Calculated properties

EAM (force field) run on Al3CoNi in P3m1, trigonal finished: bulk modulus = 87 GPa